LaRhAu2 (P4/mmm, tetragonal) | DFT-r2SCAN | energy above hull (E_hull): 119 meV atom⁻¹ | E_coh per atom: 4.64 eV atom⁻¹ | total DOS at the Fermi energy: 0.24 per eV per atom | band-structure Sommerfeld coefficient γ_band: 2.24 mJ/(mol K²) | density ρ: 13.31 g/cm^3 | SOC-corrected formation energy: -0.593 eV atom⁻¹
BaLaMg2Ni (P4/mmm, tetragonal) | DFT-r2SCAN | energy above hull (E_hull): 45 meV atom⁻¹ | E_coh per atom: 2.93 eV atom⁻¹ | total DOS at the Fermi energy: 0.53 per eV per atom | band-structure Sommerfeld coefficient γ_band: 6.30 mJ/(mol K²) | density ρ: 4.35 g/cm^3
Mo4Fe2N (Fd-3m, cubic) | DFT-r2SCAN | energy above hull (E_hull): 81 meV atom⁻¹ | E_coh per atom: 5.31 eV atom⁻¹ | total DOS at the Fermi energy: 0.72 per eV per atom | band-structure Sommerfeld coefficient γ_band: 11.83 mJ/(mol K²) | density ρ: 9.39 g/cm^3
Ca8RhAg2 (C2/m, monoclinic) | DFT-r2SCAN | energy above hull (E_hull): 61 meV atom⁻¹ | E_coh per atom: 2.71 eV atom⁻¹ | total DOS at the Fermi energy: 0.86 per eV per atom | band-structure Sommerfeld coefficient γ_band: 22.2 mJ/(mol K²) | density ρ: 3.15 g/cm^3